Simulation summary

ZrNi3H4 in P-43m
functional: r2SCAN meta-GGA
total magnetic moment per formula unit: 0.00 μB

Fe3Co2 in R-3m, No. 166
functional: r2SCAN meta-GGA
total magnetic moment per formula unit: 12.14 μB

AgNi3O2F6 in P-3m1, No. 164
functional: r²SCAN+U
total magnetic moment per formula unit: 3.0 μB

CaY2Mg in P4mm, No. 99
functional: r2SCAN meta-GGA
total magnetic moment per formula unit: 1.21 μB

Na8LiSr(CN2)5(N3) in P4/mmm
functional: r2SCAN meta-GGA
total magnetic moment per formula unit: 0.00 μB

NaTlIn2Se4 in P-6m2, No. 187
functional: r²SCAN+rVV10
total magnetic moment per formula unit: 0.00 μB

Ni2Be3Si in P31m, No. 157
functional: r2SCAN meta-GGA
total magnetic moment per formula unit: 0.00 μB

PrTh in R-3m
functional: r2SCAN meta-GGA
remark: 4f moments left out
total magnetic moment per formula unit: 0.00 μB

Pt5ZnAl2 in Cmmm, No. 65
functional: r²SCAN+rVV10
total magnetic moment per formula unit: 0.00 μB

TlBi3O4Cl2 in P4/mmm, No. 123
functional: HSEsol
total magnetic moment per formula unit: 0.00 μB

YRuO3 in Pnma, No. 62
functional: WC
remark: other calculations of this phase find no net moment
total magnetic moment per formula unit: 0.76 μB

NaGd(CO3)2 in Pmc21, No. 26
functional: r2SCAN meta-GGA
remark: the magnetic order is undecided
total magnetic moment per formula unit: 0.00 μB

Bi6MgZr6F44 in F-43m, No. 216
functional: PBE0
total magnetic moment per formula unit: 0.00 μB

LiVO2(OH)2 in C2, No. 5
functional: r²SCAN+rVV10
total magnetic moment per formula unit: 0.00 μB

Rb3Np2PuS6 in C2/m, No. 12
functional: r²SCAN+rVV10
total magnetic moment per formula unit: 13.00 μB

AgScSe2 in R-3m
functional: HSE06 hybrid DFT
total magnetic moment per formula unit: 0.00 μB

Ca2RuBiO6 in C2/m, No. 12
functional: r2SCAN meta-GGA
remark: another spin order may be lower
total magnetic moment per formula unit: 3.0 μB

Sr2CoMnSi2O10 in P21, No. 4
functional: r2SCAN meta-GGA
total magnetic moment per formula unit: 0.00 μB

NaAgPdSe2 in Cmc21
functional: r2SCAN meta-GGA
total magnetic moment per formula unit: 0.00 μB

CaNb2Se4 in Pbcn, No. 60
functional: r2SCAN meta-GGA
total magnetic moment per formula unit: 0.00 μB

Ge7AsF32 in I-43m, No. 217
functional: optB86b-vdW
remark: the magnetic order is undecided
total magnetic moment per formula unit: 1.00 μB

CoNiSi2 in Pmm2, No. 25
functional: DFT (PBEsol)
total magnetic moment per formula unit: 0.24 μB

Ba3In6Al6Si6O32F2 in P-1, No. 2
functional: r2SCAN meta-GGA
total magnetic moment per formula unit: 0.00 μB

Fe3Al in Fm-3m, No. 225
functional: TASK
total magnetic moment per formula unit: 7.57 μB

Mg2CrN3 in Cmc21, No. 36
functional: r2SCAN meta-GGA
total magnetic moment per formula unit: 1.00 μB

SiMnSe4 in C2/m, No. 12
functional: optPBE-vdW
remark: another spin order may be lower
total magnetic moment per formula unit: 2.85 μB

krautite (MnHAsO4·H2O)
functional: r²SCAN+U+rVV10
total magnetic moment per formula unit: 0.00 μB

Ag6CrF12 in R-3, No. 148
functional: r2SCAN meta-GGA
total magnetic moment per formula unit: 0.00 μB

VRhPtZn in I-4m2, No. 119
functional: PBEsol+SOC
total magnetic moment per formula unit: 0.30 μB

Ti3Re in Fm-3m
functional: r2SCAN meta-GGA
total magnetic moment per formula unit: 2.51 μB

C12H28N6NiO6 in P-1, No. 2
functional: r²SCAN+rVV10
total magnetic moment per formula unit: 2.00 μB

MgAuInS2 in P3
functional: r²SCAN+rVV10
total magnetic moment per formula unit: 0.00 μB